{"compound": "ThO2 (110) on hexagonal MoS2 (0001)", "method": "r2SCAN+rVV10", "work of separation W_sep [J m⁻²]": 0.48, "shortest interatomic distance across the interface [angstrom]": 3.15, "interface dipole potential step ΔV [eV]": -0.41}
{"compound": "AgNiInF6", "space_group": "P-31c, No. 163", "method": "r2SCAN+U", "bulk modulus B_0 [GPa]": 52}
{"compound": "PuTeCl", "space_group": "P21/m", "method": "r2SCAN+rVV10", "enthalpy of formation [eV per atom]": -1.86}
{"compound": "BaLaAgSe2S", "space_group": "Cmcm, No. 63", "system": "point defect V_Ba, in the growth limit that most favours this defect", "method": "r2SCAN+rVV10 with HSE06 band edges", "defect formation energy with E_F halfway between the VBM and CBM [eV]": 1.13}
{"compound": "BaGeOF4", "space_group": "Pbcm, No. 57", "system": "point defect N_O", "method": "r2SCAN with HSE06 band edges", "number of unpaired electrons (q = +1)": 0.00, "number of unpaired electrons (q = 0)": 1, "number of unpaired electrons (q = -1)": 0.00}
{"compound": "Li2UTi2Se6", "space_group": "C2/m", "method": "r2SCAN meta-GGA", "bare plasma frequency ω_pl [eV]": 0.95, "v_F,rms [×10⁵ m/s]": 1.56, "ħω_p,min [eV]": 0.28, "highest plasma frequency ω_p in any direction [eV]": 1.21}
{"compound": "Zn4B6O12S", "space_group": "I-43m, No. 217", "method": "r2SCAN meta-GGA", "crystal density [g/cm³]": 4.13, "decomposition energy ΔE_d (compound minus competing phases) [meV/atom]": -28, "E_coh [eV per atom]": 5.74}
{"compound": "ZrAuCuAl", "space_group": "F-43m, No. 216", "system": "at the lattice parameters of ZrNiCuAl", "method": "r2SCAN meta-GGA", "lowest q = 0 optical phonon frequency ν_opt (minus sign if imaginary) [cm-1]": 139.5}
{"compound": "InP (110) contacted by Ta (110)", "method": "r2SCAN+rVV10 with HSE06 band edges", "remark": "this method failed a lab check: a barrier's change between two metals on one substrate", "n-SBH [eV]": 0.273, "p-SBH [eV]": 1.11}
{"compound": "Ge4S2SeTe", "space_group": "Cm, No. 8", "system": "0.5 GPa", "method": "DFT (PBEsol)", "lowest q = 0 optical phonon frequency ν_opt (minus sign if imaginary) [cm-1]": 58.41}
{"compound": "LaHfIr2Al", "space_group": "I-4m2", "method": "r2SCAN meta-GGA", "electric field gradient V_zz at La [×10²¹ V/m²]": 9.82, "asymmetry parameter η of the La EFG tensor": 0.00, "unsigned quadrupole coupling constant (QCC) of La [MHz]": 48.9, "La NQR frequency ν_NQR (highest line) [MHz]": 10.5, "asymmetry parameter η of the Hf EFG tensor": 0.00}
{"compound": "Ir5Zn", "space_group": "P4/mmm", "method": "r2SCAN meta-GGA", "ε_1 at 633 nm": -12, "absorptive part ε_2 of the complex permittivity for 633 nm light": 33}
{"compound": "TaRu7", "space_group": "P-6m2", "system": "dilute Mn solute", "method": "r2SCAN meta-GGA", "remark": "it replaces Ta", "solution energy referenced to the solute chemical potential at saturation [eV]": 0.38, "misfit volume ΔV [Å³ per solute atom]": -4.7, "solute magnetic moment [Bohr magnetons]": 3.0}
{"compound": "Li2InAsS4", "space_group": "I-42m", "method": "PET-MAD-S 1.6 (machine-learned potential)", "polycrystalline shear modulus in the Voigt-Reuss-Hill approximation [GPa]": 13.49, "E_Hill [GPa]": 35.28, "elastic stiffness coefficient c11 [GPa]": 57.36, "elastic stiffness coefficient c12 [GPa]": 30.11, "elastic stiffness coefficient c13 [GPa]": 19.60, "elastic stiffness coefficient c33 [GPa]": 35.18}
{"compound": "BaNi2(PO4)2", "space_group": "R-3", "method": "r2SCAN+U", "electric field gradient V_zz at Ba [×10²¹ V/m²]": 11.8, "asymmetry parameter η of the Ba EFG tensor": 0.00, "unsigned quadrupole coupling constant (QCC) of Ba [MHz]": 67.2, "Ba NQR frequency ν_NQR (highest line) [MHz]": 33.6, "electric field gradient V_zz at Ni [×10²¹ V/m²]": 0.22, "asymmetry parameter η of the Ni EFG tensor": 0.00}
{"compound": "dolomite-type BaTi(BO3)2", "space_group": "R-3", "system": "holes", "method": "HSE06 with spin–orbit coupling", "peak thermoelectric power factor per relaxation time at 300 K [×10¹⁰ W/(m K² s)]": 9.1, "peak thermoelectric power factor per relaxation time at 600 K [×10¹⁰ W/(m K² s)]": 20, "peak thermoelectric power factor per relaxation time at 900 K [×10¹⁰ W/(m K² s)]": 30}
{"compound": "BaAu2SiSe4", "space_group": "I222, No. 23", "method": "HSE06 hybrid DFT", "calculated minimum direct energy gap [eV]": 1.55, "calculated band gap including spin-orbit coupling [eV]": 1.32, "calculated E_g^dir (with SOC) [eV]": 1.51}
{"compound": "YMgInS4", "space_group": "Imma, No. 74", "method": "HSE06 with spin–orbit coupling", "undoped Seebeck coefficient α at 900 K (scattering rate ∝ DOS) [μV/K]": -943}
{"compound": "MgCd2Cl6", "space_group": "C2/m, No. 12", "system": "freestanding sheet, 3-layer", "method": "r2SCAN+D3(BJ)", "hole effective mass (harmonic mean over directions) [m₀]": 2.862}
{"compound": "Ag2Cr3SbS8", "space_group": "R-3m, No. 166", "method": "r2SCAN meta-GGA", "Cr spin moment magnitude (with SOC) [Bohr magnetons]": 2.74}
{"compound": "Ba2Au2In", "space_group": "Cmmm", "method": "r2SCAN meta-GGA", "Au–Au nearest-neighbor distance [angstrom]": 2.94, "minimum Au–In interatomic distance [angstrom]": 3.04, "minimum Ba–Au interatomic distance [angstrom]": 3.33}
{"compound": "RhAs3", "space_group": "Im-3", "system": "(100) surface, ending in As over Rh", "method": "r2SCAN meta-GGA", "WF [eV]": 4.86}
{"compound": "BiCrF6", "space_group": "R-3, No. 148", "system": "neutral point defect Bi_Cr, 32 atoms per supercell, pure elements as reference", "method": "AM05", "remark": "doubtful: it includes the strain energy of another functional's geometry", "formation energy E_f [eV]": 1.61}
{"compound": "RuAl2", "space_group": "P4/mmm", "method": "r2SCAN meta-GGA", "enthalpy of formation [eV per atom]": -0.56}